DFT (r2SCAN) gives Ca3Ni4Cu2 (C2/m) a plasma frequency ω<sub>p</sub> of 3.46 eV, a Fermi velocity v<sub>F</sub> (rms) of 4.04 ×10⁵ m/s, a ρ<sub>0λ</sub> product of 17.4 ×10⁻¹⁶ Ω m², a minimum plasma energy ħω_p of 2.96 eV, a Drude plasma energy (maximum over directions) of 3.98 eV and a ρ × λ (best axis) of 13.1 ×10⁻¹⁶ Ω m².